Calculated properties

RbLi11TaSb3S16 in P-1 by r2SCAN+rVV10 → net magnetic moment per formula unit 0.00 μB
(N3S4)(HSO4) in P1, triclinic by r2SCAN → net magnetic moment per formula unit 0.00 μB
Na4ZnTeO6 in C2, monoclinic by HSE06 → net magnetic moment per formula unit 0.00 μB
Pb2Mn2O5 in Pnma, orthorhombic by r2SCAN+U → net magnetic moment per formula unit 0.00 μB
EuCdPb in P63mc, hexagonal by HSEsol → net magnetic moment per formula unit 7.03 μB
VS2I2 in P-1, triclinic by r2SCAN+rVV10 → net magnetic moment per formula unit 0.00 μB
Hf5ZrC4N2 in C2/m, monoclinic by r2SCAN → net magnetic moment per formula unit 0.00 μB
ScSnSbS5 in P21/m, monoclinic by r2SCAN+rVV10 → net magnetic moment per formula unit 0.00 μB
double perovskite NaLa2IrO6 by r2SCAN → net magnetic moment per formula unit 0.00 μB
La2MnAlO6 in R-3, rhombohedral by PBEsol+SOC (remark: another spin order may be lower) → net magnetic moment per formula unit 4.00 μB
Ba2Sr4Cd3Mo3O18 in P-3, trigonal by r2SCAN+rVV10 → net magnetic moment per formula unit 0.00 μB
Co4Ni3 in Immm, orthorhombic by PBEsol+SOC → net magnetic moment per formula unit 8.43 μB
Cs4HfS4 in P-421c by PBE → net magnetic moment per formula unit 0.00 μB
Li2NbOsO6 in R3, rhombohedral by r2SCAN (remark: other calculations of this phase find no net moment) → net magnetic moment per formula unit 3.00 μB
VCrFe2 in Cmm2 by r2SCAN → net magnetic moment per formula unit 0.00 μB
Li2Ni3F8 in P63mc, hexagonal by r2SCAN+U (remark: the magnetic order is undecided) → net magnetic moment per formula unit 0.00 μB
Ti19O30 in P1, triclinic by r2SCAN (remark: the magnetic order is undecided) → net magnetic moment per formula unit 0.83 μB
calcium manganate in Cmcm, orthorhombic by r2SCAN+U → net magnetic moment per formula unit 3.0 μB
FeVO(PO4) in P-1 by r2SCAN+U → net magnetic moment per formula unit 0.00 μB
Mg2BeGa4Al2Te12 in C2, monoclinic by r2SCAN → net magnetic moment per formula unit 0.00 μB
Dy2BiO2 in I4/mmm by PBEsol (remark: another spin order may be lower) → net magnetic moment per formula unit 9.81 μB
TbHg3 in Pm-3m, cubic by r2SCAN (remark: 4f moments left out) → net magnetic moment per formula unit 0.00 μB
HgSnAs2 in I-42d by r2SCAN+rVV10 → net magnetic moment per formula unit 0.00 μB
CdZn2Se3 in Cc by r2SCAN+rVV10 → net magnetic moment per formula unit 0.00 μB
PbMgF4 in Cmc21, orthorhombic by PBE0 → net magnetic moment per formula unit 0.00 μB
Ag7RhC32N24 in P1, triclinic by r2SCAN+D4 → net magnetic moment per formula unit 0.00 μB
Mg2PdZn in Fm-3m by r2SCAN → net magnetic moment per formula unit 0.00 μB
Y2O2(O2) in C2/m, monoclinic by r2SCAN+rVV10 → net magnetic moment per formula unit 0.00 μB
Cs4Ta2Ni3Zn2As7 in Pm, monoclinic by r2SCAN+rVV10 → net magnetic moment per formula unit 0.00 μB
Li2Cu7V3Te12 in Cmm2, orthorhombic by r2SCANh → net magnetic moment per formula unit 0.00 μB
CoO in P42/mnm by r2SCAN+U+rVV10 → net magnetic moment per formula unit 0.00 μB
black dioptase (CuSiO3) in R-3 by r2SCAN → net magnetic moment per formula unit 0.00 μB